First-principles data

HSE06, on the structure from r2SCAN, of the electrons alone, at long wavelengths run on B-type Gd2O7Si2 finished: birefringence = 0.036, refractive index (RI) = 1.803
r2SCAN+U run on MnNa2O4Tl [P2/m] finished: antiferromagnetic ordering temperature = 45 K, MFA critical temperature T_c = 102 K, T_CW = 73 K, width of the magnon spectrum = 26 meV, largest spin-wave velocity = 2.0 km s⁻¹, slowest spin-wave velocity v_sw = 0.74 km s⁻¹
r2SCAN run on PSb2Y3 [I4/mmm] finished: heat of formation = -1.5 eV atom⁻¹
r2SCAN shifted to the HSE06 gap run on La3O6Sc [R-3] finished: index of refraction at 589 nm for light polarized perpendicular to the c-axis = 2.00, n_c(589 nm) = 1.98
r2SCAN+rVV10 run on C6H8FeN8O2S2 [C2/c] finished: nitrogen 2p occupation number per atom = 2.9, barycentre of the filled part of the N 2p band referenced to the valence band edge E_v = -6.15 eV, hydrogen 1s occupation number per atom = 0.4, barycentre of the filled part of the H 1s band referenced to the valence band edge E_v = -9.51 eV, sulfur 3p occupation number per atom = 4.4, barycentre of the filled part of the S 3p band referenced to the valence band edge E_v = -3.61 eV
r2SCAN+rVV10 run on AlBa2BiS5 [Cmc21] finished: mean Bader basin volume V_Bader of Ba = 25.9 Å^3, mean Bader basin volume V_Bader of Bi = 22.4 Å^3, mean Bader basin volume V_Bader of Al = 5.6 Å^3, mean Bader basin volume V_Bader of S = 31.8 Å^3
r2SCAN run on AuPt2Ti3 [P4/mmm] finished: shear modulus of elasticity = 82.6 GPa, elastic modulus = 216 GPa, Poisson ratio = 0.31, density = 12.8 g/cm3, bulk modulus (K) = 187 GPa, A_U = 0.68
HSE06 run on Pt0.5Ge0.5O2 [P42/mnm], randomly substituted solid solution (remark: The cell didn't keep the structure that is given, since the atoms of one kind of site moved 0.14 Å together, so its values are those of a distorted form) finished: calculated band gap = 2.6 eV
r2SCAN run on Ag2ZnSiO4 [I-4], neutral Si vacancy, Si-rich finished: unrelaxed defect formation energy = 14.79 eV
r2SCAN run on CsF6KPd [P3m1] finished: E above hull = 21 meV/atom, cohesive energy (E_coh) = 3.54 eV atom⁻¹, density = 4.17 g/cm3
r2SCAN+rVV10 run on C22H18CuN2O18Yb2 [P-1] finished: elastic modulus c11 = 36.9 GPa, elastic modulus c12 = 13.1 GPa, elastic modulus c13 = 22.8 GPa, elastic modulus c22 = 32.2 GPa, elastic modulus c23 = 13.6 GPa, elastic modulus c33 = 40.6 GPa
a model fitted to full electron-phonon transport (PBEsol, on bands fitted to HSE06's, with spin-orbit coupling) run on Mg2P2Zn [P3m1] finished: peak directionally averaged thermoelectric power factor for holes, predicted by a model fit to full matrix elements = 5.8 μW/(cm K²)
r2SCAN+rVV10 run on C22H20N6NiS4 [P-1] finished: E above hull = 255 meV/atom, cohesive energy (E_coh) = 4.92 eV atom⁻¹, density = 1.56 g/cm3
r2SCAN with HSE06 band edges run on Ba4O10Ti3 [Fmm2], interstitial O (O_i) finished: zero-phonon transition energy for hole capture by the q = -2 defect = 2.00 eV, d_FC (hole capture, initial charge state -2) = 0.82 eV, mean phonon energy ħω for hole capture at q = -2 = 42 meV, lower limit of the Huang-Rhys parameter for hole capture at q = -2 = 19.7, classical energy barrier for hole capture by multiphonon emission at charge -2 = 0.42 eV, PL band maximum ħω_max for radiative capture of a VBM hole in charge state -2 = 1.18 eV
r2SCAN run on BaGaPd [Pbcm] finished: ρλ product along the least favorable axis = 55.6 ×10⁻¹⁶ Ω m²
r2SCAN run on CuGaLaNi [R3m], (11-20) surface plane, d_slab = 10.5 Å finished: work function = 3.6 eV
r2SCAN run on BaMnS5Y2 [I4/mcm], at 300 kelvin finished: grain-interior phonon thermal conductivity parallel to a at 100 nm grain size = 1.0 W/(m K), κ_L along b in a single 100 nm grain = 1.0 W/(m K), grain-interior phonon thermal conductivity parallel to c at 100 nm grain size = 0.96 W/(m K)
r2SCAN+rVV10 run on Br8NpPb2Rb [P2/m] finished: V/N = 38 A^3/atom
r2SCAN run on CuInS2SeZr [Cmcm] finished: calculated band gap = 0.7 eV
r2SCAN run on Y2ScH6 [Immm] finished: calculated band gap = 0.0 eV
r2SCAN run on Ca3In4Mg7 [C2/m] finished: unscreened intraband plasma energy = 3.66 eV, unscreened plasma energy (minimum over polarisation directions) = 3.24 eV, lowest volume plasmon energy E_p = 11.04 eV, localised surface plasmon Q factor (−ε_1/ε_2) for 633 nm light = 0.46, opaque-surface solar absorptance α_sol = 33 %, VLT (10 nm film) = 23 %
DD-r2SCANH with spin-orbit coupling run on AlAsO4 [I-4] finished: calculated band gap = 9.6 eV
r2SCAN run on NaAlAs2O7 [P21/c] finished: elastic modulus c11 = 140 GPa, elastic modulus c12 = 62.2 GPa, elastic modulus c13 = 54.9 GPa, elastic modulus c22 = 138 GPa, elastic modulus c23 = 75.6 GPa, elastic modulus c33 = 222 GPa
r2SCAN+D3(BJ) run on InGa5Te3Se3 [Cm], -1% uniaxial strain along [010] finished: cell parameter a = 17.27 Å, lattice parameter b = 3.927 Å, unit cell dimension c = 10.36 Å, density = 5.276 g/cm3, average nearest-neighbor distance = 2.511 Å, shortest center-to-vertex distance in the In coordination polyhedron = 2.606 Å